DFT results

InAs (Immm, no. 71) / PET-MAD-S 1.6 (machine-learned potential) / cell volume: 91.95 Å³ / number of formula units Z: 2
SiGe (P63/mmc) / rSCAN / cell volume (4 atoms): 71.29 Å³
Ni (Im-3m) / ADP (force field) / cell volume (2 atoms): 21.23 Å³ / volume per atom: 10.61 Å³
InAl5N6 (P3m1, no. 156) / PET-OMat-S (machine-learned potential) / unit-cell volume (Z = 1): 137.6 Å³
BaCu (P6_3/mmc, no. 194) / DFT (PBE) / volume of the conventional unit cell (8 atoms): 291.3 Å³
La2Ni3CuGa4 (P-4m2, no. 115) / r2SCAN meta-GGA / unit cell volume: 175.8 Å³ / number of atoms in the cell: 10 / volume per atom: 17.58 Å³
CdInAlO4 (R3m) / SevenNet-0 (machine-learned potential) / cell volume (hexagonal axes): 267.4 Å³ / number of atoms in the cell: 21
La4N2O3 (Pnnm, no. 58) / MACE-MPA-0+D3(BJ) (machine-learned potential) / unit cell volume (18 atoms): 308.1 Å³
Y2Cu2O5 (Pna2_1, no. 33) / r2SCAN+U / unit-cell volume (36 atoms): 472.0 Å³
Zr2AgZn (Pmm2) / DFT (PBEsol) / conventional cell volume (Z = 1): 74.01 Å³
CaLaAgTe3 (Cmcm, no. 63) / r2SCAN meta-GGA / conventional cell volume (Z = 4): 769.6 Å³
B20 PtAl (P213) / optPBE-vdW / conventional cell volume (8 atoms): 119.9 Å³ / volume per atom: 14.99 Å³
Li3Zn (Fm-3m, no. 225) / PW91 / conventional cell volume: 263.4 Å³ / number of atoms in the cell: 16 / volume per atom: 16.46 Å³
HfCo6Ge3Si3 (P-6m2, no. 187) / DFT (PBEsol) / unit cell volume (Z = 1): 157.9 Å³ / volume per atom: 12.14 Å³
NbTiN2 (C2, no. 5) / PET-OMat-S (machine-learned potential) / volume of the unit cell (24 atoms): 248.2 Å³
NaAgClI (P4/mmm, no. 123) / DFT (PBE) / unit cell volume (4 atoms): 112.0 Å³
Tl5P3O10 (C2, no. 5) / r2SCAN+rVV10 / volume of the conventional unit cell: 644.8 Å³ / number of formula units Z: 2
half-Heusler ZrCoSb / DFT (PBEsol) / unit-cell volume (12 atoms): 218.4 Å³
CaLa3Sb4 (Pm-3m, no. 221) / r2SCAN meta-GGA / unit-cell volume (8 atoms): 278.5 Å³ / volume per atom: 34.81 Å³
ordered AlSb0.625As0.375 (R3, no. 146) / r2SCAN meta-GGA / cell volume (hexagonal axes, 48 atoms): 1188 Å³ / volume per atom: 24.74 Å³
Mn2FePd3Sb3 (Imm2, no. 44) / r2SCAN meta-GGA / volume of the unit cell: 355.3 Å³ / number of formula units Z: 2 / volume per atom: 19.74 Å³
antifluorite Be2B (Fm-3m, no. 225) / vdW-DF2 / unit cell volume: 95.76 Å³ / number of atoms in the cell: 12 / volume per atom: 7.980 Å³
CuAuSn2Se4 (Fmm2, no. 42) / r2SCAN+rVV10 / cell volume (32 atoms): 783.4 Å³
NiSi2P3 (Imm2, no. 44) / r2SCAN meta-GGA / cell volume V: 205.7 Å³ / number of atoms in the cell: 12